First-principles data

crystal  symmetry  theory  result
Ta-Mn-Pt compound TaMn₂Pt₃  P4/mmm, tetragonal  DFT-r2SCAN  mean Bader basin volume (Ta) 13.1 Å³; mean Bader basin volume (Mn) 10.5 Å³; mean Bader basin volume (Pt) 19.1 Å³
MnAg3Au4  I4/mmm  DFT-r2SCAN  mean Bader basin volume (Mn) 11.4 Å³; mean Bader basin volume (Ag) 16.0 Å³; mean Bader basin volume (Au) 19.5 Å³
Ti-Pd-In compound Ti₂Pd₃In  P-3m1, trigonal  DFT-r2SCAN  mean Bader basin volume (Ti) 10.2 Å³; mean Bader basin volume (Pd) 20.0 Å³; mean Bader basin volume (In) 17.3 Å³
Ca-Cu-Ga compound Ca₂Cu₂Ga₃  C2/m, monoclinic  DFT-r2SCAN  mean Bader basin volume (Ca) 14.8 Å³; mean Bader basin volume (Cu) 18.7 Å³; mean Bader basin volume (Ga) 22.1 Å³
double perovskite Ba₂ZnMoO₆  -  DFT-r2SCAN  mean Bader basin volume (Ba) 21.1 Å³; mean Bader basin volume (Zn) 8.8 Å³; mean Bader basin volume (Mo) 8.3 Å³; mean Bader basin volume (O) 12.4 Å³
Cs₂Cd(SeO₃)₂  R-3m, rhombohedral  DFT-r2SCAN  mean Bader basin volume (Cs) 31.9 Å³; mean Bader basin volume (Cd) 14.9 Å³; mean Bader basin volume (Se) 15.1 Å³; mean Bader basin volume (O) 16.1 Å³
barium phosphide Ba₄P  Fdd2, orthorhombic  r2SCAN+rVV10  mean Bader basin volume (Ba) 55.6 Å³; mean Bader basin volume (P) 46.0 Å³
BaCaMg17  R3m  DFT-r2SCAN  mean Bader basin volume (Ba) 31.6 Å³; mean Bader basin volume (Ca) 18.8 Å³; mean Bader basin volume (Mg) 23.9 Å³
rubidium strontium calcium fluoride Rb₂SrCaF₆  P2₁/c, monoclinic  DFT-r2SCAN  mean Bader basin volume (Rb) 26.4 Å³; mean Bader basin volume (Sr) 16.7 Å³; mean Bader basin volume (Ca) 11.5 Å³; mean Bader basin volume (F) 17.8 Å³
Ca3HgI8  R-3m  r2SCAN+rVV10  mean Bader basin volume (Ca) 14.4 Å³; mean Bader basin volume (Hg) 23.3 Å³; mean Bader basin volume (I) 50.3 Å³
nickel palladium aluminum phosphide NiPd₄AlP  P4/mmm, tetragonal  DFT-r2SCAN  mean Bader basin volume (Ni) 12.1 Å³; mean Bader basin volume (Pd) 16.8 Å³; mean Bader basin volume (Al) 6.4 Å³; mean Bader basin volume (P) 12.7 Å³
CaBe2Ge2-type TbIr₂Si₂  -  DFT-r2SCAN  mean Bader basin volume (Tb) 15.6 Å³; mean Bader basin volume (Ir) 23.3 Å³; mean Bader basin volume (Si) 10.3 Å³
rubidium gold antimonide Rb₃Au₃Sb₂  R-3m, rhombohedral  r2SCAN+rVV10  mean Bader basin volume (Rb) 28.7 Å³; mean Bader basin volume (Au) 30.0 Å³; mean Bader basin volume (Sb) 41.1 Å³
La-Y-Ni compound LaY₂Ni₆  P6/mmm, hexagonal  DFT-r2SCAN  mean Bader basin volume (La) 20.6 Å³; mean Bader basin volume (Y) 15.5 Å³; mean Bader basin volume (Ni) 18.0 Å³
sodium iron technetium fluoride Na₂FeTcF₈  Cmmm, orthorhombic  r2SCAN+U  mean Bader basin volume (Na) 8.0 Å³; mean Bader basin volume (Fe) 11.4 Å³; mean Bader basin volume (Tc) 10.6 Å³; mean Bader basin volume (F) 15.7 Å³
Cu2ZnTiS4  I-42m  DFT-r2SCAN  mean Bader basin volume (Cu) 13.5 Å³; mean Bader basin volume (Zn) 12.9 Å³; mean Bader basin volume (Ti) 10.6 Å³; mean Bader basin volume (S) 25.0 Å³
barium indium germanide Ba₂InGe  P2₁/m, monoclinic  DFT-r2SCAN  mean Bader basin volume (Ba) 33.1 Å³; mean Bader basin volume (In) 42.3 Å³; mean Bader basin volume (Ge) 41.3 Å³
BaLa8Ir4  C2/m  DFT-r2SCAN  mean Bader basin volume (Ba) 49.7 Å³; mean Bader basin volume (La) 33.4 Å³; mean Bader basin volume (Ir) 37.9 Å³
Zn₂PAt  I-42d, tetragonal  r2SCAN+rVV10  mean Bader basin volume (Zn) 16.9 Å³; mean Bader basin volume (P) 27.1 Å³; mean Bader basin volume (At) 44.2 Å³
U3Ni2P4  C2/m  DFT-r2SCAN  mean Bader basin volume (U) 19.8 Å³; mean Bader basin volume (Ni) 11.9 Å³; mean Bader basin volume (P) 19.4 Å³
LaIr3P  I4mm  DFT-r2SCAN  mean Bader basin volume (La) 18.4 Å³; mean Bader basin volume (Ir) 18.8 Å³; mean Bader basin volume (P) 12.5 Å³
Ti2Co2Pt  Cmcm  DFT-r2SCAN  mean Bader basin volume (Ti) 9.5 Å³; mean Bader basin volume (Co) 13.6 Å³; mean Bader basin volume (Pt) 21.8 Å³
V3RuIr6  P21/m  DFT-r2SCAN  mean Bader basin volume (V) 8.8 Å³; mean Bader basin volume (Ru) 13.2 Å³; mean Bader basin volume (Ir) 16.3 Å³
ZrTiFe  Imma  DFT-r2SCAN  mean Bader basin volume (Zr) 17.0 Å³; mean Bader basin volume (Ti) 13.8 Å³; mean Bader basin volume (Fe) 19.9 Å³